Computed values

crystal; space group; functional; result
AgAsCu2S4; Pmn21; MACE-MPA-0 (machine-learned potential); "cell volume 320.3 Å³; number of formula units Z 2"
Ni7Ti3; P-1; r2SCAN; "cell volume 238.0 Å³; number of atoms in the cell 20; volume per atom 11.90 Å³"
CHP5O3; Cc; rVV10; cell volume (40 atoms) 590.2 Å³
SnTe6Ti2; P-31m; rev-vdW-DF2; "cell volume 272.2 Å³; number of atoms in the cell 9"
NbP; P-6m2; r2SCAN+rVV10; "cell volume (2 atoms) 31.84 Å³; volume per atom 15.92 Å³"
N2NbO2Ta; P21; r2SCANh; "cell volume 127.3 Å³; number of formula units Z 2; volume per atom 10.61 Å³"
O2Ti-II; -; r2SCAN; cell volume (Z = 4) 122.6 Å³
Ca2(OH)2IBr; Cm; r2SCAN; "cell volume (Z = 2) 321.0 Å³; volume per atom 20.06 Å³"
BaMg2Sb2; I4/mmm; r2SCAN; "cell volume (10 atoms) 309.8 Å³; volume per atom 30.98 Å³"
Al2B3InN6; Amm2; PBE+D3(BJ); "cell volume 249.5 Å³; number of atoms in the cell 24"
N8Sc5Y3; Cmm2; LDA; "cell volume (Z = 2) 387.0 Å³; volume per atom 12.09 Å³"
Fe2GaNi5; Fmmm; r2SCAN; cell volume (Z = 4) 357.4 Å³
Ge2S6Te; Cmmm; r2SCAN+rVV10; cell volume (18 atoms) 453.6 Å³
As3Ga4N; P-43m; GFN1-xTB (tight binding); "cell volume 166.8 Å³; number of atoms in the cell 8; volume per atom 20.85 Å³"
BiIrK2O6; Fm-3m; r2SCAN; cell volume (Z = 4) 590.0 Å³
Ag2Zr; I4/mmm; PET-OMAD-S (machine-learned potential); cell volume (Z = 2) 109.6 Å³
AlInN2; R3m; PET-OMAD-S (machine-learned potential); "cell volume (hexagonal axes) 310.3 Å³; number of formula units Z 6; volume per atom 12.93 Å³"
Mo2Ge3; C2/m; PET-OMat-S (machine-learned potential); "cell volume 156.1 Å³; number of atoms in the cell 10; volume per atom 15.61 Å³"
monoclinic O3V2; -; r2SCAN+U+rVV10; "cell volume 201.4 Å³; number of formula units Z 4; volume per atom 10.07 Å³"
CaN3Zr2; I4/mmm; PBEsol; "cell volume 147.8 Å³; number of formula units Z 2"
NpIr2Si2; I4/mmm; PBE; cell volume (10 atoms) 166.9 Å³
AgBiCoIn; Pmn21; r2SCAN; "cell volume 163.9 Å³; number of atoms in the cell 8"
Cl7Cs2InMg2; I4/mmm; r2SCAN+rVV10; cell volume (Z = 2) 667.0 Å³
Ti5NiSb2; I4/mcm; r2SCAN; "cell volume 552.3 Å³; number of atoms in the cell 32"